DFT results

Crystal & Symmetry & Case & Theory & Remark & Result \\
\hline
Zn$_{2}$TeSe & R3m, no. 160 & - & r²SCAN+rVV10 & - & average Zn Bader charge 0.71 e; average Te Bader charge -0.59 e; average Se Bader charge -0.82 e \\
NiCoCrO4 & P41 & - & r²SCAN+U & - & DOS effective mass m$_{d}$* of the conduction band 1.9 m_e; effective density of states for electrons at T = 300 K 6.5e+19 cm^-3; gap to the next-higher conduction band in the same spin channel 0.00 eV; ΔE from CBM to opposite-spin CBM 0.38 eV; effective mass of holes 6.2 m_e; DOS effective mass m*$_{DOS}$ (holes) 6.9 m_e \\
BaRuGe & P4/nmm & - & r²SCAN+rVV10 & - & PDOS(E$_{F}$) of barium 5d orbitals per eV per atom of Ba 0.49; PDOS(E$_{F}$) of ruthenium 4d orbitals per eV per atom of Ru 0.38; PDOS(E$_{F}$) of germanium 4s orbitals per eV per atom of Ge 0.011; PDOS(E$_{F}$) of germanium 4p orbitals per eV per atom of Ge 0.19 \\
Co$_{5}$Al$_{3}$ intermetallic & P3m1, no. 156 & on the lattice of Cu5Al3 & HSE06 hybrid DFT & - & net magnetic moment μ 1.19 Bohr magnetons per atom \\
F-43m CuBr(110) on P-4m2 Ga2AsP(100) [zincblende (110)] & - & - & r²SCAN+rVV10 with HSE06 band edges & not checked against measurements & barrier height for holes going from the film to the substrate -0.49 eV; barrier height for electrons going from the substrate to the film -0.07 eV \\
Al8 Er1 Fe4 & I4/mmm, #139 & - & r2SCAN meta-GGA & - & mean imaginary part of the interband dielectric function from 800 to 2500 nm 33 \\
Zr$_{3}$Mn$_{2}$Au intermetallic & P4/mmm, no. 123 & - & r2SCAN meta-GGA & - & nearest-neighbour bond length d(Zr–Mn) 2.93 Å; nearest-neighbour bond length d(Zr–Au) 3.00 Å \\
yttrium copper indium oxide (YCu$_{2}$InO$_{4}$) & P$\bar{3}$m1, no. 164 & - & HSE06 hybrid DFT & - & calculated bandgap energy 1.91 eV \\